Compound & Symmetry & Method & Total spin moment [μB/formula unit] \\
\hline
Fe5ZnO8 & F-43m & PBE & 14.00 \\